C8H20N2O4 (#2) / r2SCAN+rVV10 / energy separation between the two highest valence bands 0.00 eV
C10H5ClO3 (#2) / r2SCAN+rVV10 / energy separation between the two highest valence bands 0.21 eV